Calculated properties

| Crystal | Space group | Functional | Mean spins with what they induce (La) [μB] |
|---|---|---|---|
| intermetallic La$_4$Sn$_2$Bi | I$\bar{4}$2d | DFT (r2SCAN) | 0.20 |